Simulation summary

When the point defect Fe_W (site 1 of 2) in W2MoVTe8 (space group Pmm2, no. 25) (substituted fraction x = 1/4) is calculated with r2SCAN+rVV10, the a is 3.548 Å, the unit-cell parameter b is 14.03 Å, the lattice constant c is 6.188 Å, the average bond length at the dopant site (6 nearest neighbors) is 2.664 Å and the change in cell volume per atom is -0.351 %.